Simulation summary

With r²SCAN+U, we obtain for Cu4MgGa2Al2O20As4 in P1 an E_above_hull of 73 meV/atom, a DOS(E_F) of 0.30 per eV per atom, a bare Sommerfeld coefficient of 23.8 mJ/(mol K²) and a density ρ of 4.06 g cm⁻³. With r²SCAN+rVV10, we obtain for SnAg3Se2S2 in C2 an E_above_hull of 63 meV/atom, a crystal binding energy relative to isolated atoms of 3.27 eV atom⁻¹, a DOS(E_F) of 0.70 per eV per atom, a bare Sommerfeld coefficient of 13.20 mJ/(mol K²), a density ρ of 5.52 g cm⁻³ and a formation energy per atom including spin-orbit coupling of -0.204 eV atom⁻¹. Calculations on SnInSe in P-3m1 with r²SCAN+rVV10 yield a C_V at 50 K of 33.9 J/(mol K), a C_V at 100 K of 56.4 J/(mol K), a C_V at 200 K of 69.3 J/(mol K), a C_V at 298 K of 72.3 J/(mol K), a C_V at 600 K of 74.1 J/(mol K) and a C_V at 1000 K of 74.7 J/(mol K). With r²SCAN, we obtain for CdSr6Li2 in Fmmm an E_above_hull of 12 meV/atom, a crystal binding energy relative to isolated atoms of 1.74 eV atom⁻¹, a DOS(E_F) of 0.86 per eV per atom, a bare Sommerfeld coefficient of 18.18 mJ/(mol K²) and a density ρ of 2.80 g cm⁻³. Calculations on PdPtMgGe in Pmmm with PBEsol+DMFT yield a coefficient of the T-linear term in the electronic heat capacity of 3.856 mJ/(mol K²). Calculations on InTiHfC in P-3m1 with r²SCAN yield an E_above_hull of 24 meV/atom, a crystal binding energy relative to isolated atoms of 6.05 eV atom⁻¹, a DOS(E_F) of 0.27 per eV per atom, a bare Sommerfeld coefficient of 2.52 mJ/(mol K²), a density ρ of 8.97 g cm⁻³ and a formation energy per atom including spin-orbit coupling of -0.786 eV atom⁻¹. With PBEsol+DMFT, we obtain for Fe2WMoS8 in Imm2 a coefficient of the T-linear term in the electronic heat capacity of 47.99 mJ/(mol K²). With r²SCAN, we obtain for Au2CuCa8 in Cm an E_above_hull of 89 meV/atom, a crystal binding energy relative to isolated atoms of 2.79 eV atom⁻¹, a DOS(E_F) of 0.80 per eV per atom, a bare Sommerfeld coefficient of 20.7 mJ/(mol K²), a density ρ of 3.62 g cm⁻³ and a formation energy per atom including spin-orbit coupling of -0.308 eV atom⁻¹. Calculations on ZnPd12Sc3 in P4/mmm with r²SCAN yield an E_above_hull of 17 meV/atom, a crystal binding energy relative to isolated atoms of 4.65 eV atom⁻¹, a DOS(E_F) of 0.71 per eV per atom, a bare Sommerfeld coefficient of 26.9 mJ/(mol K²) and a density ρ of 9.95 g cm⁻³. With r²SCAN+rVV10, harmonic, we obtain for barium triselenide (BaSe3) in P-421m a maximum phonon frequency (dispersion-corrected r2SCAN) of 255 cm^-1, a harmonic vibrational entropy at 298 K from r2SCAN of 172.0 J/(mol K) and a softest unstable phonon frequency calculated with the r2SCAN functional (negative, or 0 if there is none) of 0 cm^-1. Calculations on ZrNiH in Cmcm with PBEsol+DMFT at 600 K with a fixed double counting yield a percentage of magnetic-ion-derived states at the poorer edge of the DMFT gap E_g, reported as 0 if E_g is zero or set by a wide band of 0.00 % and an electronic heat capacity coefficient by DMFT of 3.96 mJ/(mol K²). Calculations on Ti2Sc2O7 in C2/m with PET-OMAD-S (machine-learned potential) yield an α_V/3 (300 K) of 0.598 ×10⁻⁶ K⁻¹, a Grüneisen parameter at 300 K of 0.100, a C_P(T = 300 K) of 206.0 J/(mol K) and an entropy at 298.15 K of 195.7 J/(mol K). With r²SCAN, we obtain for Ni8GeSi2 in Immm an E_above_hull of 32 meV/atom, a crystal binding energy relative to isolated atoms of 4.95 eV atom⁻¹, a DOS(E_F) of 0.42 per eV per atom, a bare Sommerfeld coefficient of 11.0 mJ/(mol K²) and a density ρ of 8.18 g cm⁻³. With r²SCAN, we obtain for Zr3HfMgSc in P21/m an E_above_hull of 97 meV/atom, a crystal binding energy relative to isolated atoms of 4.80 eV atom⁻¹, a DOS(E_F) of 0.80 per eV per atom, a bare Sommerfeld coefficient of 11.34 mJ/(mol K²), a density ρ of 6.13 g cm⁻³ and a formation energy per atom including spin-orbit coupling of 0.060 eV atom⁻¹. With r²SCAN, we obtain for Sn2ZnSr8 in C2/m an E_above_hull of 58 meV/atom, a crystal binding energy relative to isolated atoms of 2.42 eV atom⁻¹, a DOS(E_F) of 0.37 per eV per atom, a bare Sommerfeld coefficient of 9.5 mJ/(mol K²), a density ρ of 3.76 g cm⁻³ and a formation energy per atom including spin-orbit coupling of -0.390 eV atom⁻¹. With r²SCAN, we obtain for Pd2Ni2Ti2HfAs4 in Pm an E_above_hull of 24 meV/atom, a crystal binding energy relative to isolated atoms of 4.83 eV atom⁻¹, a DOS(E_F) of 0.18 per eV per atom, a bare Sommerfeld coefficient of 4.7 mJ/(mol K²), a density ρ of 8.47 g cm⁻³ and a formation energy per atom including spin-orbit coupling of -0.766 eV atom⁻¹. With PBEsol+DMFT, we obtain for Ni2PtCo3 in I41/amd a coefficient of the T-linear term in the electronic heat capacity of 126.54 mJ/(mol K²). Calculations on barium yttrium oxide (BaY2O4) in Pnma with r²SCAN, quasi-harmonic to first order, at constant pressure, with the electrons' part, if any yield a r2SCAN-calculated heat capacity Cp at 300 K of 150.5 J/(mol K). Calculations on tin arsenide (SnAs) in P63/mmc with r²SCAN yield a lowest zone-centre optic mode frequency (negative when imaginary) of 19.72 cm^-1, an α_V/3 (300 K) of 17.05 ×10⁻⁶ K⁻¹, a linear thermal expansion coefficient perpendicular to the c axis at 300 K of 16.80 ×10⁻⁶ K⁻¹, a linear thermal expansivity along c at 300 K of 17.55 ×10⁻⁶ K⁻¹, a Grüneisen parameter at 300 K of 2.071 and a C_P(T = 300 K) of 50.54 J/(mol K). With r²SCAN, we obtain for AgCu4Nd in F-43m an E_above_hull of 0.0 meV/atom, a DOS(E_F) of 0.43 per eV per atom, a bare Sommerfeld coefficient of 6.00 mJ/(mol K²) and a density ρ of 9.07 g cm⁻³. Calculations on Ir3FeTi4 in I4/mmm with r²SCAN yield an E_above_hull of 22 meV/atom, a crystal binding energy relative to isolated atoms of 6.39 eV atom⁻¹, a DOS(E_F) of 0.49 per eV per atom, a bare Sommerfeld coefficient of 9.36 mJ/(mol K²), a density ρ of 11.71 g cm⁻³ and a formation energy per atom including spin-orbit coupling of -0.789 eV atom⁻¹. Calculations on FeBaN3 in C2/m with PBEsol+DMFT yield a coefficient of the T-linear term in the electronic heat capacity of 11.485 mJ/(mol K²). Calculations on the (11-20) surface of RuCo3Cu in R3m (3.8 Å film) with PBEsol+DMFT yield a coefficient of the T-linear term in the electronic heat capacity of 114.40 mJ/(mol K²). Calculations on MnAgAu4Al2 in R-3m with r²SCAN yield an E_above_hull of 38 meV/atom, a crystal binding energy relative to isolated atoms of 3.65 eV atom⁻¹, a DOS(E_F) of 0.30 per eV per atom, a bare Sommerfeld coefficient of 5.76 mJ/(mol K²), a density ρ of 12.7 g cm⁻³ and a formation energy per atom including spin-orbit coupling of -0.297 eV atom⁻¹. Calculations on Ag2AsS2 in C2/m with r²SCAN yield a C_V at 50 K of 53.0 J/(mol K), a C_V at 100 K of 84.0 J/(mol K), a C_V at 200 K of 109.0 J/(mol K), a C_V at 298 K of 117.0 J/(mol K), a C_V at 600 K of 122.5 J/(mol K) and a C_V at 1000 K of 124.0 J/(mol K). With r²SCAN+rVV10, we obtain for a-Si46B5N49 (mass density 2.811 g cm⁻³) (remark: a learned potential made the glass) a phonon entropy at 300 K of 1.31 k_B per atom and a zero-point energy of 104 meV/atom. Calculations on InCuNi2 in P4/mmm with PBEsol+DMFT yield a coefficient of the T-linear term in the electronic heat capacity of 3.576 mJ/(mol K²). With r²SCAN+U, we obtain for FeMn2Sr3O9 in P-3m1 a C_V at 50 K of 42 J/(mol K), a C_V at 100 K of 132 J/(mol K), a C_V at 200 K of 250 J/(mol K), a C_V at 298 K of 304 J/(mol K), a C_V at 600 K of 354 J/(mol K) and a C_V at 1000 K of 366 J/(mol K). With PBEsol+DMFT, we obtain for CuAuPt4Co2 in P4mm a coefficient of the T-linear term in the electronic heat capacity of 107.52 mJ/(mol K²). Calculations on a-Si42.1N50.2H7.7 (at.%, mass density 2.9 g cm⁻³) with r²SCAN+rVV10 (remark: a learned potential made the glass) yield a phonon entropy at 300 K of 1.185 k_B per atom and a zero-point energy of 119 meV/atom. With r²SCAN+rVV10, harmonic, we obtain for TmSbTe in P4/nmm (element: Te) an upper edge divided by lower edge of the lowest-frequency gap in the r2SCAN phonon spectrum (set to 1 without a gap) of 1, a zero-point energy (ZPE) calculated with r2SCAN of 19.3 meV/atom, a harmonic vibrational entropy at 298 K from r2SCAN of 131.1 J/(mol K), a r2SCAN Te-projected mean phonon frequency ⟨ω⟩ of 111 cm^-1 and a r²SCAN average force constant of tellurium of 98 N/m. With r²SCAN, we obtain for PtAl2 with Ga on 6 of 14 Al sites a ΔV/V on formation from the elements of 3.59 %, an enthalpy of formation of -0.829 eV/atom and a ΔE vs. competing phases of 0.0082 eV/atom.